Simulation summary

Task: estimate the r²SCAN+rVV10 result for Gd7CoI12 (space group P1, No. 1).
Answer: mean Bader basin volume (Gd) 19.9 Å³, mean Bader basin volume (Co) 30.2 Å³ and mean Bader basin volume (I) 46.6 Å³

Q: What does r²SCAN give for TiMo3Ga2C2 (space group P3m1, No. 156) (remark: metallic, and in good metals electrons carry most of the heat)?
A: The electronic thermal conductivity by Wiedemann Franz at 300 K is 20 W/(m K), the bulk over shear modulus is 1.72, the longitudinal sound speed is 6.61 km/s, the transverse sound speed is 3.78 km/s, the mean sound speed is 4.20 km/s, the Debye temperature is 529 K and the minimum lattice thermal conductivity is 1.4 W/(m K).

Q: What does r²SCAN give for Sc2Mg2CuAuZn2 (space group P-4m2, No. 115)?
A: The mean Bader charge (Sc) is 1.49 e, the mean Bader charge (Mg) is 1.56 e, the mean Bader charge (Cu) is -1.60 e, the mean Bader charge (Au) is -2.14 e and the mean Bader charge (Zn) is -1.18 e.

Task: estimate the r²SCAN result for HfNb2Si2C5 (space group P3m1, No. 156).
Answer: formation energy -0.1 eV per atom

Q: What does r²SCAN give for Ta7Ir6 (space group R-3m, No. 166)?
A: The permittivity at 633 nm (ε1) is 7.2 and the permittivity at 633 nm (ε2) is 26.

Q: What does r²SCAN+rVV10 give for C3H5N5O6 (space group P-1, No. 2)?
A: The bulk over shear modulus is 2.66, the longitudinal sound speed is 4.05 km/s, the transverse sound speed is 2.03 km/s, the mean sound speed is 2.28 km/s, the Debye temperature is 321 K and the minimum lattice thermal conductivity is 1.0 W/(m K).

Q: What does r²SCAN give for Ac2(CN2)NI (space group Cmmm, No. 65)?
A: The electrons per atom (filled shells, N 2p) is 3.8, the band centre from the valence band top (filled shells, N 2p) is -3.00 eV, the electrons per atom (filled shells, I 5p) is 5.1 and the band centre from the valence band top (filled shells, I 5p) is -3.15 eV.

Task: estimate the r²SCAN result for V4InC3 (space group P6_3/mmc, No. 194).
Answer: nearest neighbours (V–C) 1.99 Å and nearest neighbours (V–In) 2.91 Å